DFT results

We ran DFT-PBEsol on OsPdAs4 in Fdd2 and found that its unit cell volume (48 atoms) is 850.1 Å³ and its volume per atom is 17.71 Å³.